DFT (PBEsol) run on CaGe2PdRh (space group I-4m2, no. 119) finished: unit cell volume = 178.2 Å³, number of formula units Z = 2
r2SCAN meta-GGA run on AgAl2Ga (space group C2/c, no. 15) finished: volume of the unit cell (16 atoms) = 265.6 Å³
MACE-MPA-0 (machine-learned potential) run on bcc magnesium finished: unit cell volume = 45.33 Å³, number of atoms in the cell = 2, volume per atom = 22.67 Å³
r2SCAN meta-GGA run on S2Se6Sn2WZr (space group C2/m, no. 12) finished: volume of the conventional unit cell (24 atoms) = 619.2 Å³
r2SCAN meta-GGA run on Sn2TaTi3 (space group P-3m1, no. 164) finished: volume of the conventional unit cell = 109.0 Å³, number of atoms in the cell = 6, volume per atom = 18.16 Å³
DFT (PBEsol) run on LiNaS4Sc2 (space group P3m1, no. 156) finished: unit cell volume = 299.0 Å³, number of formula units Z = 2
DFT-LDA run on Mg5Au (space group R32) finished: volume of the conventional unit cell (hexagonal axes) = 343.5 Å³, number of formula units Z = 3
r2SCAN meta-GGA run on Eu5Pb3 (space group I4/mcm) finished: unit cell volume = 1078 Å³, number of atoms in the cell = 32